First-principles data

formula	symmetry	case	functional	remark	cleavage energy E$_{cl}$ [J/m2]
MoSSe	R3m	sheet, 2 layers	r2SCAN+D3(BJ)	-	0.47
In2Sb2Se3Te3	C2/m	sheet, 2 layers	r2SCAN+D3(BJ)	doubtful: the cells may differ in a second way, such as a distortion that only some of them made, so their differences needn't come from the stated change	0.21
Hf4SSe6Te	Cm	sheet, 2 layers	HSE06+D3	-	0.24
AcSbOSe$_{2}$	P4/nmm	freestanding sheet, 1 layer	LDA	-	0.45
Na$_{2}$HfI$_{6}$	R-3	freestanding sheet, 2 layers	HSE06+D3	-	0.13
Ti$_{2}$SiAsTe$_{2}$	P-4m2	freestanding sheet, 3 layers	r2SCAN+D3(BJ)	doubtful	0.48